Calculated properties

With r2SCAN, we obtain for BiCaO₅Ta in Pbca a 2p-projected electron count per O site in the occupied bands of 5.0 and a band center ε_2p − E_VBM of occupied O states of -2.23 eV.

With r2SCAN, we obtain for monoclinic Gd₂Mo₃O₁₂ a 2p-projected electron count per O site in the occupied bands of 4.7 and a band center ε_2p − E_VBM of occupied O states of -2.02 eV.

With r2SCAN+rVV10, we obtain for Ba8As5O in I-4 a 2p-projected electron count per O site in the occupied bands of 5.3 and an O 2p-band center vs. EF (occupied states) of -2.05 eV.

With r2SCAN, we obtain for Mg6Pd3Ga in Cmc21 a 4d-projected electron count per Pd site in the occupied bands of 9.7, a Pd 4d-band center vs. EF (occupied states) of -3.18 eV, a 4s-projected electron count per Ga site in the occupied bands of 1.7, a Ga 4s-band center vs. EF (occupied states) of -6.30 eV, a 4p-projected electron count per Ga site in the occupied bands of 3.4 and a Ga 4p-band center vs. EF (occupied states) of -2.61 eV.

With r2SCAN, we obtain for BaCeCrN4 in P21/m a 3d-projected electron count per Cr site in the occupied bands of 4.2, a band center ε_3d − E_VBM of occupied Cr states of -3.13 eV, a 2p-projected electron count per N site in the occupied bands of 4.0 and a band center ε_2p − E_VBM of occupied N states of -1.97 eV.

Calculations on Ni₃S₁₆Ta₄ in C2/m with r2SCAN+rVV10 yield a 3d-projected electron count per Ni site in the occupied bands of 8.5, a Ni 3d-band center vs. EF (occupied states) of -3.01 eV, a 5d-projected electron count per Ta site in the occupied bands of 3.7, a 3p-projected electron count per S site in the occupied bands of 4.4 and a S 3p-band center vs. EF (occupied states) of -3.62 eV.

Calculations on AuCaCuGa₂ in I4̄m2 with r2SCAN yield a 4p-projected electron count per Ga site in the occupied bands of 2.7 and a Ga 4p-band center vs. EF (occupied states) of -2.86 eV.

Calculations on Cs₂Ni₃S₄ in Fmmm with r2SCAN yield a 5p-projected electron count per Cs site in the occupied bands of 6.0, a band center ε_5p − E_VBM of occupied Cs states of -8.97 eV, a 3d-projected electron count per Ni site in the occupied bands of 8.7, a band center ε_3d − E_VBM of occupied Ni states of -1.45 eV, a 3p-projected electron count per S site in the occupied bands of 4.8 and a band center ε_3p − E_VBM of occupied S states of -3.61 eV.

Calculations on Ir₆Ru₂V in C2/m with r2SCAN yield a 3d-projected electron count per V site in the occupied bands of 3.8, a V 3d-band center vs. EF (occupied states) of -2.35 eV, a 4d-projected electron count per Ru site in the occupied bands of 7.2, a Ru 4d-band center vs. EF (occupied states) of -3.18 eV, a 5d-projected electron count per Ir site in the occupied bands of 7.8 and an Ir 5d-band center vs. EF (occupied states) of -3.76 eV.

With r2SCAN, we obtain for B₁₃CoLu₄ in P4/mnc a 2p-projected electron count per B site in the occupied bands of 2.4 and a B 2p-band center vs. EF (occupied states) of -4.60 eV.

With r2SCAN+rVV10, we obtain for Br₆H₃In in R3̄ a 5s-projected electron count per In site in the occupied bands of 0.9, a band center ε_5s − E_VBM of occupied In states of -5.53 eV, a 5p-projected electron count per In site in the occupied bands of 1.5, a 1s-projected electron count per H site in the occupied bands of 0.6, a band center ε_1s − E_VBM of occupied H states of -4.77 eV and a 4p-projected electron count per Br site in the occupied bands of 5.3.

Calculations on Ga₃MgY in Cmcm with r2SCAN yield a 4d-projected electron count per Y site in the occupied bands of 2.0, an Y 4d-band center vs. EF (occupied states) of -2.14 eV, a 4s-projected electron count per Ga site in the occupied bands of 1.1, a Ga 4s-band center vs. EF (occupied states) of -6.91 eV, a 4p-projected electron count per Ga site in the occupied bands of 2.6 and a Ga 4p-band center vs. EF (occupied states) of -2.78 eV.